Simulation summary

We ran r2SCANh on TlBi7Ga16O36 (space group Pm) and found that its unit cell volume (Z = 1) is 775.8 Å³.